Calculated properties

- Mg2HgSe3 in Imm2, No. 44: r2SCAN+rVV10 conventional cell volume (12 atoms) 323.4 Å³
- NbVS4 in Pmmn, No. 59: r2SCAN+rVV10 conventional cell volume 446.4 Å³, number of atoms in the cell 24, volume per atom 18.60 Å³
- TiAl3 in Pmm2, No. 25: r2SCAN conventional cell volume 63.72 Å³, number of formula units Z 1
- Li3Y4AgSe8 in R-3m: r2SCAN conventional cell volume (hexagonal axes) 1130 Å³, number of atoms in the cell 48
- Co3GaAl2 in P4/mmm: PBEsol conventional cell volume (Z = 1) 67.86 Å³
- YCuOSe in P4/nmm, No. 129: PBEsol conventional cell volume 126.7 Å³, number of atoms in the cell 8, volume per atom 15.83 Å³
- NaCuGaBO4 in I-4, No. 82: r2SCAN conventional cell volume (16 atoms) 160.6 Å³
- Hf3WC4 in Pm-3m: LAK conventional cell volume (Z = 1) 95.78 Å³
- Zr3Ti2N5 in C2/m, No. 12: PBE conventional cell volume 224.1 Å³, number of formula units Z 2
- SnSi5N8 in Pm: PBEsol conventional cell volume 158.6 Å³, number of formula units Z 1
- CaNi2AlO6 in C2, No. 5: r2SCAN+rVV10 conventional cell volume 226.2 Å³, number of atoms in the cell 20, volume per atom 11.31 Å³
- YRh4B in P6/mmm: r2SCAN conventional cell volume (12 atoms) 180.0 Å³, volume per atom 15.00 Å³
- MgV2F6 in P21, No. 4: r2SCAN+U conventional cell volume 214.6 Å³, number of atoms in the cell 18, volume per atom 11.92 Å³
- Sb3As in R-3m, No. 166: MACE-MPA-0 (machine-learned potential) conventional cell volume (hexagonal axes, Z = 6) 720.8 Å³
- MgHgZn2Te4 in P3m1: BEEF-vdW conventional cell volume 266.9 Å³, number of formula units Z 1
- ScAu2Al in Fm-3m: LDA conventional cell volume 268.2 Å³, number of atoms in the cell 16
- cubic BAs in F-43m: r2SCAN+D4 conventional cell volume 108.3 Å³, number of atoms in the cell 8, volume per atom 13.54 Å³
- Mg2Sn3O8 in P63mc, No. 186: r2SCAN conventional cell volume (26 atoms) 315.1 Å³
- Sn4Ge3PbSi2 in R3m, No. 160: rev-vdW-DF2 conventional cell volume (hexagonal axes) 908.3 Å³, number of formula units Z 3
- ScCu2PS2 in I4/mmm, No. 139: PBE conventional cell volume (Z = 2) 224.9 Å³
- SbS2 in C2/m: r2SCAN+rVV10+SOC conventional cell volume 279.6 Å³, number of atoms in the cell 12
- NaMgCl3 in R-3, No. 148: r2SCAN conventional cell volume (hexagonal axes) 683.1 Å³, number of formula units Z 6, volume per atom 22.77 Å³
- BaMn4FeGaAs2 in P4/mmm, No. 123: r2SCAN conventional cell volume (Z = 1) 169.1 Å³
- β-FeSe in P4/nmm: B3LYP conventional cell volume (Z = 2) 170.4 Å³, volume per atom 42.60 Å³
- Y2Ge2O7 in C2/m, No. 12: MACE-MPA-0 (machine-learned potential) conventional cell volume 319.1 Å³, number of formula units Z 2, volume per atom 14.51 Å³
- Tl2Sr3Pb2F12 in C2/m, No. 12: r2SCAN conventional cell volume 707.9 Å³, number of formula units Z 2, volume per atom 18.63 Å³
- Cd2SeTe in Pmmn: OFR2 conventional cell volume 198.6 Å³, number of atoms in the cell 8
- Ta3Ni4IrPt2 in Pmmn, No. 59: r2SCAN conventional cell volume 278.4 Å³, number of formula units Z 2
- ordered Sn0.5Ge0.25Si0.25 in C2/m, No. 12: PBE conventional cell volume (16 atoms) 461.3 Å³
- InAl3AsSb3 in Pmm2: r2SCAN conventional cell volume (8 atoms) 232.3 Å³
- Ca2BiI in C2/m: r2SCAN+rVV10 conventional cell volume 827.5 Å³, number of atoms in the cell 24
- W7Mo in Pm-3, No. 200: EAM (force field) conventional cell volume 132.8 Å³, number of formula units Z 1